Calculated properties

Compound	Symmetry	Theory	Extinction coefficient k of the film at 532 nm	Real part of the film's complex refractive index at 532 nm
LT-zirconium molybdate	-	r2SCAN with the gap of HSE06, with independent particles	0.00	1.98
ZrTiNb2O6N2	P-1	r2SCAN with the gap of HSE06, with independent particles	0.00	2.78